SevenNet-l3i5 (machine-learned potential) predicts that As₂CaPd₂ [I4/mmm] has a unit-cell volume of 195.0 Å³ and a number of formula units Z of 2.
LAK gives Cd₃MgO₄ [P4̄3m] a unit-cell volume of 125.4 Å³, a number of formula units Z of 1 and a volume per atom of 15.67 Å³.
rev-vdW-DF2 predicts that Sc2O2BrI [P4mm] has a unit-cell volume of 116.9 Å³ and a number of formula units Z of 1.
DFT-PBEsol predicts that Ag₂CuNi₃Sn₂ [Pmm2] has a unit-cell volume of 115.8 Å³, a number of atoms in the cell of 8 and a volume per atom of 14.47 Å³.
r2SCAN+rVV10 predicts that AsCl₄GaHg₃S [P6₃mc] has a unit-cell volume (Z = 2) of 537.4 Å³.
rVV10 predicts that BrCl₂La [R3̄m] has a unit-cell volume (hexagonal axes, Z = 6) of 669.8 Å³.
DFT-PBE predicts that AlGaO₆Sc₂ [R3] has a unit-cell volume (hexagonal axes) of 316.7 Å³ and a number of formula units Z of 3.
r2SCAN+rVV10 predicts that IMo₂Se₃Tc [P1̄] has a unit-cell volume (14 atoms) of 310.1 Å³.